First-principles data

C5H11NO2 (P21/c) / r2SCAN+D3(BJ) / lowest zone-center optical phonon frequency (negative if imaginary): 23.79 cm^-1
Hf2RhAu3 (P4mm), +1% uniaxial strain along [110], other dimensions held / DFT-r2SCAN / lowest zone-center optical phonon frequency (negative if imaginary): 64.67 cm^-1
RbAlPH (P6₃mc, #186) / B3LYP+SOC / lowest zone-center optical phonon frequency (negative if imaginary): 57.97 cm^-1
RbVBr₆ (C2/m, #12) / PET-OMat-S (machine-learned potential) / lowest zone-center optical phonon frequency (negative if imaginary): 21.66 cm^-1
open-framework Si (Si24), +3.38% shear strain between [010] and [001] / GFN1-xTB (tight binding) / lowest zone-center optical phonon frequency (negative if imaginary): 46.75 cm^-1
SrMg₂As₂ (I4/mmm, #139) / PET-MAD-S 1.6 (machine-learned potential) / lowest zone-center optical phonon frequency (negative if imaginary): 43.49 cm^-1
BaFeRhP₂ (I-4m2, #119), +0.5% uniaxial strain along [001] / PET-OMat-S (machine-learned potential) / lowest zone-center optical phonon frequency (negative if imaginary): 82.10 cm^-1
Sn₂CrMoS₈ (P3m1, #156) / r2SCAN+rVV10 (remark: not the ground state; doubtful: differences from other cells or methods may come from unequal k-meshes, smearings or other settings) / lowest zone-center optical phonon frequency (negative if imaginary): -54.26 cm^-1
Y₂GaAl (Fm-3m, #225) / DFT-HSE06 / lowest zone-center optical phonon frequency (negative if imaginary): 150.7 cm^-1
Ca₃MgAg₂ (P4/mmm, #123) / PET-MAD-S 1.6 (machine-learned potential) / lowest zone-center optical phonon frequency (negative if imaginary): 61.44 cm^-1
V₄AuSnC₂ (P-6m2, #187) / DFT-PBEsol / lowest zone-center optical phonon frequency (negative if imaginary): 68.95 cm^-1 / phonon-induced electrical resistivity parallel to the basal plane at room temperature: 30.58 uOhm cm / ρc (phonon-limited, 300 K): 126.2 uOhm cm / electron-phonon coupling strength λ: 0.523 / mean free path of electrons at room temperature: 3.780 nm
CoPd₅ (P-62m, #189), +2.25% biaxial strain in the (10-10) plane, other dimensions held / PET-OMat-S (machine-learned potential) / lowest zone-center optical phonon frequency (negative if imaginary): 80.08 cm^-1
HfPtPd₂ (P4/mmm, #123) / MACE-MPA-0 (machine-learned potential) / lowest zone-center optical phonon frequency (negative if imaginary): 112.5 cm^-1
Pt2AgAu5 (I4/mmm), -1% uniaxial strain along [110] / DFT-r2SCAN / lowest zone-center optical phonon frequency (negative if imaginary): 54.53 cm^-1
BaHfSb₂ (R-3m, #166), on the lattice of BaHfAs2 / PET-OMat-S (machine-learned potential) / lowest zone-center optical phonon frequency (negative if imaginary): 109.9 cm^-1
LaSc₂Br₃At₆ (Cm, #8) / rVV10 / lowest zone-center optical phonon frequency (negative if imaginary): 22.94 cm^-1